Calculated properties

compound; symmetry; functional; V/N [A^3/atom]
Al₂Pd₂ScZn; P-3m1; r²SCAN; 16